Compound & Symmetry & System & Theory & Result & lab value \\
\hline
GeN2H4F2 & C2/m & - & r2SCAN+rVV10 & closest N–H contact distance 1.02 Å; closest Ge–F contact distance 1.84 Å & - \\
gamma-InSe & R3m & - & r2SCAN+rVV10 & computed bandgap 0.80 eV & band gap 1.26 eV (γ, single crystal, 300 K, direct) \\
V2MnO5 & Cmcm & calculated at 600 K & r2SCAN+U & median mean free path (MFP) of heat-conducting phonons 21 nm; median velocity of the phonons responsible for heat conduction 3.7 km s⁻¹; median lifetime of heat-carrying phonons 4.7 ps & - \\
ordered SrAuP0.5As0.5 & P-6m2 & neutral Au-on-As antisite defect (AuAs), calculated in a cell of 24 atoms & PBEsol & computed electronic gap between occupied and empty levels 0.000 eV & - \\
Cd12CoAs23 & P1 & - & r2SCAN+rVV10 & density 5.85 g cm⁻³; decomposition energy (negative if stable) 89 meV per atom; atomization energy per atom 2.60 eV atom⁻¹ & - \\
PdCs6Sb2 & R-3m & - & r2SCAN+rVV10 & CIELAB lightness L* 61; a* value -4; CIELAB b* (+ yellow, − blue) -6; C* 8 & - \\
ordered Sr0.5Ca0.5BiBS4 & Cm & - & PBEsol & hole conductivity effective mass (directional harmonic mean) 0.599 mₑ; highest Gamma-point phonon wavenumber of the calculated cell 888.5 1/cm & - \\
NbTi2Cs2Te5 & P-6m2 & double counting: fixed, bands: r2scan, kelvin: 600 & r2SCAN+DMFT at 600 K with no U on the anions and a fixed double counting, paramagnetic & DMFT bandgap Eg in the PM phase 0.0 eV; max. long-lived local moment mz (DMFT, PM phase) 0.82 Bohr magnetons; largest equal-time local moment along one axis in DMFT 1.77 Bohr magnetons & - \\
GaRhNb & P63/mmc & - & r2SCAN & EFG tensor eigenvalue Vzz for Nb 1.90 ×10²¹ V/m²; η of the EFG at Nb 0.00; absolute value of eQV_zz/h at the niobium nucleus 14.7 MHz; highest Nb NQR frequency 2.45 MHz; EFG tensor eigenvalue Vzz for Rh 4.31 ×10²¹ V/m²; η of the EFG at Rh 0.00 & - \\
dioptase (CuSiO3·H2O) & - & - & vdW-DF2 & ΔEf -1.63 eV atom⁻¹ & formation enthalpy -324.8 kcal/mol for CuSiO3(H2O), or -1.761 eV/atom (dioptase) \\
Ga2AgAsSe2 & I-4m2 & temperature: 300 & HSE06 & phonon thermal conductivity along c at 300 K from Boltzmann transport calculations with the HSE06 hybrid functional 1.45 W/mK & - \\
PdNb3 & Pm-3n & - & BEEF-vdW & K0 181 GPa & - \\
Pb6BP5O20 & P-4 & - & r2SCAN & number of electrons in occupied 3p states per P atom 1.1; normalized first moment of the occupied P 3p projected density of states about the VBM -5.10 eV; number of electrons in occupied 2p states per O atom 5.0; normalized first moment of the occupied O 2p projected density of states about the VBM -2.89 eV & - \\
defect chalcopyrite Al2CdTe4 & - & - & r2SCAN+rVV10 & ω_max 344 1/cm; highest zone-center longitudinal optical phonon frequency 338 1/cm; arithmetic mean of the phonon frequencies 153 1/cm; ΘD from the first moment of the phonon DOS 293 K; largest gap in the phonon spectrum 103 1/cm; ZPE 28.4 meV per atom & - \\
MoK2OCl5(100) slab & Pnma & outermost layer half a plane of O2Cl2, subsurface Mo, 2 Cl, 2 K, Cl, 2 Cl, Cl, 2 K, 2 Cl, Mo and O2Cl2, from the bulk band edges & r2SCAN+rVV10 & surface ionisation energy 6.55 eV & - \\
MgZr6Zn23 & Fm-3m & - & r2SCAN & dNN(Zn–Zn) 2.54 Å; closest Zr–Zn contact distance 2.76 Å; closest Mg–Zn contact distance 2.82 Å & - \\